Computed values

MS2 gives RuIr3 (space group Pm-3m) a conventional cell volume of 55.29 Å³ and a number of atoms in the cell of 4.
rVV10 gives NbMoS4 (space group P-6m2) a cell volume (6 atoms) of 115.7 Å³.
DFT-r2SCAN gives Zn3CdSe2Te2 (space group R3m) a cell volume V (hexagonal axes, 24 atoms) of 650.9 Å³.
DFT-PBEsol predicts that PbPd7 (space group Fm-3m) has a cell volume (32 atoms) of 494.9 Å³.